compound; symmetry; system; functional; result
ScRh2Si2; I4/mmm; -; PBEsol+DMFT; Sommerfeld coefficient γ 5.615 mJ/(mol K²)
Mn2Co; I4/mmm; -; r2SCAN meta-GGA; "energy above the ground-state hull 0.0 meV/atom; cohesion energy 3.95 eV/atom; total density of states (TDOS) at E_F 0.15 per eV per atom; Sommerfeld parameter γ from the bare DOS at E_F 1.08 mJ/(mol K²); density 7.45 g/cm³"
LaAlTe₃; C2/m; -; r2SCAN+rVV10; "heat capacity at constant volume (50 K) 60.0 J/(mol K); heat capacity at constant volume (100 K) 92.5 J/(mol K); heat capacity at constant volume (200 K) 113.0 J/(mol K); heat capacity at constant volume (298 K) 119.0 J/(mol K); heat capacity at constant volume (600 K) 123.0 J/(mol K); heat capacity at constant volume (1000 K) 124.0 J/(mol K)"
MoPt₂Si₃; Pmc2₁; -; r2SCAN meta-GGA; "energy above the ground-state hull 0.0 meV/atom; cohesion energy 5.81 eV/atom; total density of states (TDOS) at E_F 0.18 per eV per atom; Sommerfeld parameter γ from the bare DOS at E_F 2.58 mJ/(mol K²); density 10.73 g/cm³; formation energy with SOC -0.629 eV/atom"
Sm₂FeGe₄; Amm2; -; PBEsol+DMFT; Sommerfeld coefficient γ 19.579 mJ/(mol K²)
MgMoN₂; P6₃/mmc; -; r2SCAN, harmonic, at constant volume; C_V(298 K) from r2SCAN harmonic phonons 67.2 J/(mol K)
PtAl with 4 of 12 Al atoms replaced by Ga; -; -; r2SCAN meta-GGA; "relative volume change upon formation from the pure elements -9.44 %; formation enthalpy -0.966 eV/atom; energy above competing phases -0.00022 eV/atom"
GdFeO3-type SrRuO₃; -; -; r2SCAN meta-GGA; "S_vib(50 K) 6.5 J/(mol K); S_vib(100 K) 27.0 J/(mol K); S_vib(200 K) 72.0 J/(mol K); S_vib(298 K) 109.5 J/(mol K); S_vib(600 K) 187.5 J/(mol K); S_vib(1000 K) 249.0 J/(mol K)"
ThFePN; P4/nmm; -; r2SCAN meta-GGA; "energy above the ground-state hull 0.0 meV/atom; cohesion energy 6.02 eV/atom; total density of states (TDOS) at E_F 0.04 per eV per atom; Sommerfeld parameter γ from the bare DOS at E_F 0.36 mJ/(mol K²); density 8.11 g/cm³; formation energy with SOC -1.320 eV/atom"
Nb₂Co₄AlGa; P4/nmm; 2 + 2 superlattice; PBEsol+DMFT; Sommerfeld coefficient γ 51.168 mJ/(mol K²)
PtAu₂F₈; P1̄; -; r2SCAN+rVV10; "S_vib(50 K) 40 J/(mol K); S_vib(100 K) 103 J/(mol K); S_vib(200 K) 213 J/(mol K); S_vib(298 K) 298 J/(mol K); S_vib(600 K) 471 J/(mol K); S_vib(1000 K) 606 J/(mol K)"
Ce₂Ac₃UN₆; C2/m; -; r2SCAN meta-GGA; "energy above the ground-state hull 5 meV/atom; cohesion energy 5.89 eV/atom; total density of states (TDOS) at E_F 0.30 per eV per atom; Sommerfeld parameter γ from the bare DOS at E_F 8.5 mJ/(mol K²); density 9.90 g/cm³; formation energy with SOC -1.512 eV/atom"
TaRuNiSi₃; R3m; -; PBEsol+DMFT; Sommerfeld coefficient γ 5.628 mJ/(mol K²)
PaFeH₅; Immm; -; r2SCAN meta-GGA; "energy above the ground-state hull 39 meV/atom; cohesion energy 3.51 eV/atom; total density of states (TDOS) at E_F 0.32 per eV per atom; Sommerfeld parameter γ from the bare DOS at E_F 5.32 mJ/(mol K²); density 8.97 g/cm³; formation energy with SOC -0.268 eV/atom"
Y₃GeSe₂; P3̄m1; -; r2SCAN meta-GGA; "energy above the ground-state hull 54 meV/atom; cohesion energy 5.31 eV/atom; total density of states (TDOS) at E_F 0.28 per eV per atom; Sommerfeld parameter γ from the bare DOS at E_F 3.96 mJ/(mol K²); density 5.56 g/cm³"
Co₂NiGa; P4/mmm; on the lattice of Pt2NiGa; PBEsol+DMFT; Sommerfeld coefficient γ 122.24 mJ/(mol K²)